Simulation summary

crystal	functional	remark	static dielectric constant
amorphous Al23Hf14.1O62.8	r²SCAN	a learned potential made the glass	12.253
amorphous IGTO (In:Sn:Ga = 77:17:6)	r²SCAN	a learned potential made the glass	17.172
amorphous germanium-selenium-sulfur (36 at.% Ge, 57 at.% Se and 7 at.% S)	r²SCAN	a learned potential made the glass	9.07
amorphous La62Al38 oxynitride with 14% N	r²SCAN	a learned potential made the glass	21.942
amorphous Hf20.6La9.9Si9.1O32.6N27.8	r²SCAN	a learned potential made the glass	19.1
amorphous Hf24.6La13.9O44.3N17.2	r²SCAN	a learned potential made the glass	23.692
amorphous Si33.6Al7.9O17.6N41	r²SCAN	a learned potential made the glass	8.134
amorphous As3Se7	r²SCAN	a learned potential made the glass	9.502
amorphous Si57H43 at 1.769 g/cm³	r²SCAN	a learned potential made the glass	8.147
amorphous Ge37Ti36Si27 oxide	r²SCAN	a learned potential made the glass	8.770
amorphous Si50Mg32B18 oxynitride with 6% N	r²SCAN	a learned potential made the glass	6.005
amorphous La19.8Ti13.1Y4.5O62.6	r²SCAN	a learned potential made the glass	24.328
amorphous In56Al39Si5 oxide	r²SCAN	a learned potential made the glass	12.326
amorphous Si35.2Ca6.7O20.3N37.8	r²SCAN	a learned potential made the glass	7.929
amorphous Si25.2Al11.3O55.9N7.6	r²SCAN	a learned potential made the glass	5.36
amorphous gallium-germanium-silicon-selenium (9 at.% Ga, 6 at.% Ge, 18 at.% Si and 67 at.% Se)	r²SCAN	a learned potential made the glass	7.293
amorphous germanium-silicon-tellurium (28 at.% Ge, 8 at.% Si and 64 at.% Te)	r²SCAN	a learned potential made the glass	22.557
amorphous germanium-antimony-tellurium-selenium (30 at.% Ge, 16 at.% Sb, 48 at.% Te and 6 at.% Se)	r²SCAN	a learned potential made the glass	34.242
amorphous Sr36Hf35Al29 oxide	r²SCAN	a learned potential made the glass	12.515
amorphous B22.5Al10.8Ca8.3O58.3	r²SCAN	a learned potential made the glass	6.585
amorphous Sn77Zn13W10 oxide	r²SCAN	a learned potential made the glass	14.672
amorphous Li35Al34Si31 oxide	r²SCAN	a learned potential made the glass	7.525
amorphous B35Si33Al32 oxynitride with 38% N	r²SCAN	a learned potential made the glass	6.126
amorphous (Ti0.56Hf0.44)O2	r²SCAN	a learned potential made the glass	24.863
amorphous Si20Al16B4O39.6N20.4	r²SCAN	a learned potential made the glass	6.80
amorphous In23.4Sn8.2Ga4.3Zn3.1O61	r²SCAN	a learned potential made the glass	16.1
amorphous Nb16Ge7.4Ti7.4O69.3	r²SCAN	a learned potential made the glass	17.676
amorphous (Hf0.61Ti0.39)O2	r²SCAN	a learned potential made the glass	22.838
amorphous Al23.7Si17.2O37.2N21.9	r²SCAN	a learned potential made the glass	8.498
amorphous B37Al36Si27 oxynitride with 32% N	r²SCAN	a learned potential made the glass	6.400
amorphous Si61Ca20Al10Na9 oxide	r²SCAN	a learned potential made the glass	6.955
amorphous arsenic-selenium-sulfur (23 at.% As, 8 at.% Se and 69 at.% S)	r²SCAN	a learned potential made the glass	6.42